First-principles data

Crystal	Space group	Theory	Result
U2O2Te	I4/mmm, #139	r2SCAN	unit-cell volume (Z = 2) 205.0 Å³
Co3GaB	Pm-3m, #221	r2SCAN	volume of the conventional unit cell (5 atoms) 53.15 Å³
potassium metavanadate (KVO3)	Pbcm, #57	HSE06+D3	volume of the conventional unit cell (20 atoms) 303.0 Å³
In3Al2AsN2P2	Cm, #8	r2SCAN+D3(BJ)-ATM	unit cell volume 381.0 Å³; number of formula units Z 2; volume per atom 19.05 Å³
VCuSi	P-62m	r2SCAN	volume of the conventional unit cell (Z = 3) 116.2 Å³
Cu9Al3Ge	P-42m	r2SCAN	cell volume (Z = 4) 646.9 Å³; volume per atom 12.44 Å³
KCrP2O7	C2, #5	PBEsol	unit cell volume 328.5 Å³; number of atoms in the cell 22; volume per atom 14.93 Å³
lanthanum ferrite (LaFeO3)	R-3c, #167	PET-OMat-S (machine-learned potential)	volume of the conventional unit cell (hexagonal axes) 375.2 Å³; number of atoms in the cell 30
Pt3Al	I4/mcm	PBEsol	unit-cell volume (16 atoms) 232.8 Å³; volume per atom 14.55 Å³
IrRh3Al4	Im-3m, #229	PBEsol	conventional cell volume (16 atoms) 211.1 Å³; volume per atom 13.20 Å³
BaSr2Zr3O9	P-3m1, #164	PBEsol	volume of the conventional unit cell 214.5 Å³; number of formula units Z 1
Pt2CdB	P-3m1, #164	HSE06	volume of the conventional unit cell (Z = 1) 58.46 Å³; volume per atom 14.62 Å³
Ir2Ni3Pt9Ag2	I4/mmm, #139	PBEsol	unit-cell volume 456.9 Å³; number of atoms in the cell 32
RbScS2	R-3m	PBEsol	conventional cell volume (hexagonal axes) 281.9 Å³; number of atoms in the cell 12
ScBi2GaO6	R3, #146	PBE	unit-cell volume (hexagonal axes) 399.9 Å³; number of atoms in the cell 30
Y4B3	C2/m, #12	r2SCAN	unit cell volume 1138 Å³; number of formula units Z 8; volume per atom 20.33 Å³